TaNbAsN (Pmm2)
functional: r2SCAN meta-GGA
conventional cell volume: 113.1 Å³
number of formula units Z: 2

monoclinic Sc₂O₃ (scandia) (C2/m, No. 12)
functional: r2SCAN meta-GGA
conventional cell volume (Z = 4): 240.6 Å³

monoclinic ordered Si₀.₅Ge₀.₅ (Cm, No. 8)
functional: Tersoff (force field)
conventional cell volume (20 atoms): 425.5 Å³

monoclinic Ba₂Sr₈Mg (C2/m, No. 12)
functional: r2SCAN meta-GGA
conventional cell volume: 1191 Å³
number of atoms in the cell: 22